Crystal  Symmetry  Functional  Result
Ce2YCd9  Immm  PET-OMat-S (machine-learned potential)  volume of the unit cell 582.7 Å³; number of formula units Z 2; volume per atom 24.28 Å³
Sn2SeS  P4/mmm  PET-OMat-S (machine-learned potential)  volume of the unit cell 105.5 Å³; number of formula units Z 1; volume per atom 26.38 Å³
B2 CoGa  -  AM05  volume of the unit cell 22.83 Å³; number of atoms in the cell 2
sphalerite (zinc(II) sulfide)  -  DFT (LDA)  volume of the unit cell (8 atoms) 147.8 Å³
Sn2SiGeO8  Pmmn  MACE-MPA-0 (machine-learned potential)  volume of the unit cell (24 atoms) 256.8 Å³; volume per atom 10.70 Å³
MgHfZrPd  P4mm  DFT (r2SCAN)  volume of the unit cell 79.69 Å³; number of atoms in the cell 4
Na2Th2In2N  P-3m1  r2SCAN+rVV10  volume of the unit cell (7 atoms) 189.3 Å³
NbV4Cu4P4  I4/m  DFT (PBE)  volume of the unit cell 333.8 Å³; number of atoms in the cell 26; volume per atom 12.84 Å³